Simulation summary

Q: What does HISS+SOC give for TaTiCo3Cu (space group R3m)?
A: The unit cell volume (hexagonal axes) is 221.4 Å³, the number of formula units Z is 3 and the volume per atom is 12.30 Å³.

Q: What does MS1 give for Cr3Pd (space group Pm-3n)?
A: The unit-cell volume (Z = 2) is 96.82 Å³.

Q: What does r²SCAN give for K5Na2LiSi8 (space group P21)?
A: The unit cell volume (32 atoms) is 920.0 Å³ and the volume per atom is 28.75 Å³.

Task: estimate the HSE06 result for Cu<sub>3</sub>S<sub>3</sub>Sc (space group P2<sub>1</sub>/m).
Answer: cell volume 235.9 Å³ and number of formula units Z 2

Q: What does PBEsol give for Mo<sub>3</sub>N<sub>6</sub>TaW<sub>2</sub> (space group P3m1)?
A: The unit cell volume is 141.4 Å³ and the number of atoms in the cell is 12.

Q: What does PBEsol give for cadmium difluoride (CdF<sub>2</sub>) (space group P6<sub>2</sub>22)?
A: The unit cell volume is 284.4 Å³ and the number of formula units Z is 3.

Q: What does PBE give for BaMg2P2 (space group P-3m1)?
A: The unit cell volume (Z = 1) is 127.0 Å³.

Q: What does r2SCAN+rVV10 give for Bi<sub>2</sub>NaTe<sub>2</sub>Y<sub>3</sub> (space group R-3m)?
A: The unit cell volume (hexagonal axes) is 748.3 Å³, the number of atoms in the cell is 24 and the volume per atom is 31.18 Å³.